DFT results

full-Heusler Pd₂SnY; DFT (LDA); cell volume (16 atoms): 292.8 Å³
tetragonal Cu₆Se₈TaV (space group P4̄m2); DFT-r2SCAN; cell volume: 355.9 Å³; number of formula units Z: 1